Computed values

r²SCAN predicts that L12 ZrIr3 has a CIELAB lightness of 75, an a* of 6, a CIELAB b* of -4 and a CIELAB chroma of 7. r²SCAN gives V4GaC2S (P-6m2) a mean Bader atomic volume of vanadium of 8.8 Å^3, a mean Bader atomic volume of gallium of 18.7 Å^3, a mean Bader atomic volume of carbon of 10.9 Å^3 and a mean Bader atomic volume of sulfur of 16.1 Å^3.